Computed values

Formula; Symmetry; Theory; Result
trigonal Fe2Na2C2O7; P-31c; PBE+U; "unit cell volume 351.5 Å³; number of atoms in the cell 26"
orthorhombic GaInAsSb; Pmm2; GGA-PBE; "unit cell volume 237.7 Å³; number of formula units Z 2"
tetragonal CrMnY4Mg2B2; I4/mmm; MACE-MPA-0 (machine-learned potential); "unit cell volume 427.0 Å³; number of formula units Z 2; volume per atom 21.35 Å³"
orthorhombic Al2ScN3; Imm2; r²SCAN; "unit cell volume 1697 Å³; number of atoms in the cell 156"
monoclinic U3N5; C2/c; r²SCAN; unit cell volume (Z = 16) 1843 Å³
Cu2MoO5; C2/m; r²SCAN; "unit cell volume 426.6 Å³; number of atoms in the cell 32"
EuV2Os4Si2; I4/mmm; r²SCAN; unit cell volume (18 atoms) 282.4 Å³
orthorhombic TaTiO4; Cmmm; PET-OMat-S (machine-learned potential); "unit cell volume 137.5 Å³; number of formula units Z 2"
SrH2PbO2Br2; Cm; MACE-MPA-0 (machine-learned potential); "unit cell volume 326.4 Å³; number of atoms in the cell 16"
orthorhombic W3TiTa2; Cmmm; SOGGA11; "unit cell volume 203.3 Å³; number of atoms in the cell 12; volume per atom 16.94 Å³"
orthorhombic ZrO4Se; Pnma; r²SCAN+rVV10; "unit cell volume (Z = 4) 354.7 Å³; volume per atom 14.78 Å³"
RuBC; P21/m; GGA-PBEsol; "unit cell volume 104.7 Å³; number of atoms in the cell 12"